- Sn3Si4As3P4 (space group P-6): rev-vdW-DF2 volumetric mass density 3.83 g/cc, E_compound − E_competing phases 47 meV/atom
- PbMnZrO5 (space group R32): r²SCAN+U+rVV10 volumetric mass density 7.37 g/cc, E_compound − E_competing phases 55 meV/atom